Calculated properties

According to r²SCAN shifted to the HSE06 gap, monoclinic BiF7Si in P2_1 has a b-axis refractive index at 589 nm of 1.56, a refractive index at 589 nm for light polarized at 35° to a of 1.56 and a refractive index (589 nm, 45° from c) of 1.58.

At the r²SCAN+U shifted to the HSE06 gap level, triclinic MgO4Ti2 in P1 shows a refractive index (589 nm, nearly ⊥ ab plane) of 2.27, a RI (λ = 589 nm, close to the ac-plane normal) of 2.58 and a refractive index at 589 nm for light polarized at 5° to a of 2.62.

According to r²SCAN+rVV10 shifted to the HSE06 gap, RbGa3S5 in P21/c has a refractive index (589 nm, 24° from c) of 2.22, a b-axis refractive index at 589 nm of 2.23 and a refractive index at 589 nm for light polarized at 36° to a of 2.26.

At the r²SCAN+rVV10 shifted to the HSE06 gap level, HgGeBr2 in R3m shows an ordinary-ray index of refraction at a wavelength of 589 nm of 2.78 and a refractive index along the c axis at 589 nm of 2.74.

At the r²SCAN+rVV10 shifted to the HSE06 gap level, triclinic C16H20Gd2O20S2 in P-1 shows a refractive index at 589 nm nearly parallel to a* of 1.62, a refractive index (589 nm, 47° from c) of 1.79 and a principal refractive index at 589 nm (28° from b) of 1.81.

At the r²SCAN shifted to the HSE06 gap+SOC level, BaBi2S4 in Cmcm shows a RI at 589 nm (along a) of 4.21, a b-axis refractive index at 589 nm of 4.01 and a refractive index along the c axis at 589 nm of 3.92.

According to r²SCAN shifted to the HSE06 gap, monoclinic O9Pr2W2 in P2_1/c has a refractive index (589 nm, 45° from c) of 2.15, a b-axis refractive index at 589 nm of 2.20 and a refractive index at 589 nm for light polarized at 28° to a of 2.28.

At the r²SCAN shifted to the HSE06 gap level, orthorhombic rubidium perchlorate shows a RI at 589 nm (along a) of 1.56, a b-axis refractive index at 589 nm of 1.55 and a refractive index along the c axis at 589 nm of 1.55. Experiment gives RbClO4 (Pnma) a refractive index of 1.4701 (at 589 nm).

At the r²SCAN shifted to the HSE06 gap level, trigonal InO6SbTi in P-31c shows an ordinary-ray index of refraction at a wavelength of 589 nm of 2.19 and a refractive index along the c axis at 589 nm of 2.05.

At the r²SCAN+U+rVV10 shifted to the HSE06 gap level, triclinic C12H18MnO14S2 in P-1 shows a principal refractive index at 589 nm (40° from b) of 1.49, a refractive index at 589 nm for light polarized at 33° to a of 1.86 and a refractive index (589 nm, 13° from c) of 1.92.

At the r²SCAN shifted to the HSE06 gap level, MgMnSe2 in P4/mmm shows an ordinary-ray index of refraction at a wavelength of 589 nm of 2.82 and a refractive index along the c axis at 589 nm of 2.81.

At the r²SCAN+U shifted to the HSE06 gap level, SrCoGe2O6 in C2/c shows a refractive index (589 nm, 10° from c) of 1.84, a b-axis refractive index at 589 nm of 1.87 and a refractive index at 589 nm for light polarized at 26° to a of 1.89.

According to r²SCAN shifted to the HSE06 gap, Ra2GdAg5S6 in C2/m has a refractive index at 589 nm for light polarized at 26° to a of 2.66, a b-axis refractive index at 589 nm of 2.67 and a refractive index (589 nm, 31° from c) of 2.74.

According to r²SCAN+rVV10 shifted to the HSE06 gap, triclinic C10H12N4O5S in P1 has a refractive index at 589 nm for light polarized at 49° to a of 1.56, a refractive index (589 nm, 36° from c) of 1.90 and a principal refractive index at 589 nm (39° from b) of 1.92.

According to r²SCAN shifted to the HSE06 gap, monoclinic calcium metasilicate (CaSiO3) in C2/c has a refractive index at 589 nm for light polarized at 35° to a of 1.65, a b-axis refractive index at 589 nm of 1.67 and a refractive index (589 nm, 49° from c) of 1.69. In experiments on CaSiO3 (pseudowollastonite (α)), the refractive index is 1.61 (at 589 nm, in the basal plane).

According to r²SCAN shifted to the HSE06 gap, TlCuSc2S4 in Cmcm has a RI at 589 nm (along a) of 3.15, a b-axis refractive index at 589 nm of 3.01 and a refractive index along the c axis at 589 nm of 3.24.